formula, space group, theory, result
CaAgAu3, Cmcm, r²SCAN, imaginary dielectric function ε2 (interband only) at 3 eV 5.8; imaginary dielectric function ε2 (interband only) at 5 eV 5.0
ordered AuTe0.5Se0.5, Cm, r2SCAN+rVV10, imaginary dielectric function ε2 (interband only) at 0.5 eV 0.00; imaginary dielectric function ε2 (interband only) at 0.75 eV 0.80; imaginary dielectric function ε2 (interband only) at 1 eV 12; imaginary dielectric function ε2 (interband only) at 1.25 eV 23; imaginary dielectric function ε2 (interband only) at 1.5 eV 24; imaginary dielectric function ε2 (interband only) at 2 eV 18
L12 LaPb3, Pm-3m, r²SCAN, imaginary dielectric function ε2 (interband only) at 0.5 eV 61; imaginary dielectric function ε2 (interband only) at 0.75 eV 48; imaginary dielectric function ε2 (interband only) at 1 eV 36; imaginary dielectric function ε2 (interband only) at 1.25 eV 41; imaginary dielectric function ε2 (interband only) at 1.5 eV 32; imaginary dielectric function ε2 (interband only) at 2 eV 20
La3RhPd2In2Sn, Amm2, r²SCAN, imaginary dielectric function ε2 (interband only) at 0.5 eV 58; imaginary dielectric function ε2 (interband only) at 0.75 eV 38; imaginary dielectric function ε2 (interband only) at 1 eV 30; imaginary dielectric function ε2 (interband only) at 1.25 eV 26; imaginary dielectric function ε2 (interband only) at 1.5 eV 18; imaginary dielectric function ε2 (interband only) at 2 eV 15
Ba3Pd3Al, Cmcm, r²SCAN, imaginary dielectric function ε2 (interband only) at 3 eV 7.8; imaginary dielectric function ε2 (interband only) at 5 eV 3.9
BaPd3As2, C2/m, r²SCAN, imaginary dielectric function ε2 (interband only) at 0.5 eV 68; imaginary dielectric function ε2 (interband only) at 0.75 eV 45; imaginary dielectric function ε2 (interband only) at 1 eV 36; imaginary dielectric function ε2 (interband only) at 1.25 eV 25; imaginary dielectric function ε2 (interband only) at 1.5 eV 16; imaginary dielectric function ε2 (interband only) at 2 eV 10
Sc2Mg3Ga3, Pm, r²SCAN, imaginary dielectric function ε2 (interband only) at 3 eV 16; imaginary dielectric function ε2 (interband only) at 5 eV 7.2
YThOsGa, Amm2, r²SCAN, imaginary dielectric function ε2 (interband only) at 3 eV 16; imaginary dielectric function ε2 (interband only) at 5 eV 8.7
Y4SiTeS2, P2/m, r²SCAN, imaginary dielectric function ε2 (interband only) at 0.5 eV 11; imaginary dielectric function ε2 (interband only) at 0.75 eV 7.9; imaginary dielectric function ε2 (interband only) at 1 eV 7.2; imaginary dielectric function ε2 (interband only) at 1.25 eV 8.6; imaginary dielectric function ε2 (interband only) at 1.5 eV 7.3; imaginary dielectric function ε2 (interband only) at 2 eV 8.2
MgRhGa, P-6m2, r²SCAN, imaginary dielectric function ε2 (interband only) at 0.5 eV 5.8; imaginary dielectric function ε2 (interband only) at 0.75 eV 3.8; imaginary dielectric function ε2 (interband only) at 1 eV 15; imaginary dielectric function ε2 (interband only) at 1.25 eV 18; imaginary dielectric function ε2 (interband only) at 1.5 eV 17; imaginary dielectric function ε2 (interband only) at 2 eV 17
Sr5AuZn4, P4/mmm, r²SCAN, imaginary dielectric function ε2 (interband only) at 0.5 eV 67; imaginary dielectric function ε2 (interband only) at 0.75 eV 38; imaginary dielectric function ε2 (interband only) at 1 eV 17; imaginary dielectric function ε2 (interband only) at 1.25 eV 11; imaginary dielectric function ε2 (interband only) at 1.5 eV 7.1; imaginary dielectric function ε2 (interband only) at 2 eV 9.2
LaNiP, I41md, r²SCAN, imaginary dielectric function ε2 (interband only) at 0.5 eV 14; imaginary dielectric function ε2 (interband only) at 0.75 eV 15; imaginary dielectric function ε2 (interband only) at 1 eV 29; imaginary dielectric function ε2 (interband only) at 1.25 eV 26; imaginary dielectric function ε2 (interband only) at 1.5 eV 16; imaginary dielectric function ε2 (interband only) at 2 eV 17